Computed values

Compound & Symmetry & System & Method & Result \\
\hline
BaGe2P2 & P42mc & Si on P's site & r²SCAN with HSE06 band edges & N_unpaired (q = 0) 1; N_unpaired (q = -1) 0.00 \\
VSr₂S₄ & Pnn2, No. 34 & at a temperature of 300 K & r²SCAN+rVV10 & intragrain lattice thermal conductivity along a for a grain size of 100 nm 0.62 W/mK; b-axis lattice thermal conductivity of a single 100 nm grain 0.59 W/mK; lattice thermal conductivity along the c axis within a single 100 nm grain 0.57 W/mK \\
NpCeS₄ & P4/mmm, No. 123 & - & r²SCAN & absolute local spin moment on Np including SOC 2.79 Bohr magnetons \\
C12H11NO3S2 & P-1 & - & r²SCAN+rVV10 & E_hull 232 meV atom⁻¹; cohesive energy of the solid 4.93 eV/atom; density ρ 1.66 g/cm³ \\
UTlSe₂Cl & P2₁/m, No. 11 & - & r²SCAN+rVV10 & E_hull 29 meV atom⁻¹; cohesive energy of the solid 4.40 eV/atom; density ρ 6.73 g/cm³ \\
Zr6NbRh5 & Immm & - & r²SCAN & plasma energy ħω_p 3.58 eV; square root of the mean-square Fermi velocity 3.40 ×10⁵ m/s; ρ_0 × λ 14.3 ×10⁻¹⁶ Ω m²; lowest plasma frequency ω_p 3.14 eV; largest intraband plasma frequency 4.02 eV; electrical resistivity times electron mean free path (ρ·λ) for transport along the best axis 11.9 ×10⁻¹⁶ Ω m² \\
AlPSnS & P3m1, No. 156 & - & HLE16 & m_h* (harmonic average over directions) 0.758 m_0 \\
ZnAuY₃ & Cmcm, No. 63 & - & r²SCAN & distance between the nearest yttrium and zinc atoms 3.03 angstrom; distance between the nearest yttrium and gold atoms 3.06 angstrom \\
MnSc2TeO8 & Cmmm & - & HSE & calculated energy band gap 2.28 eV \\
AgAlSSe & I4̄2d, No. 122 & substitutionally disordered alloy & HSE & calculated band gap including spin-orbit coupling 2.58 eV; calculated bandgap bowing coefficient b 0.54 eV \\
Al₅RhSc₆ & Cmmm, No. 65 & - & r²SCAN & Sc 3d contribution to N(E_F) in states per eV per Sc atom 0.44; Rh 4d contribution to N(E_F) in states per eV per Rh atom 0.43; Al 3p contribution to N(E_F) in states per eV per Al atom 0.12 \\
Sr₂CuP₂O₈ & C2/m, No. 12 & - & r²SCAN & cell volume per atom 14.2 Å³ per atom \\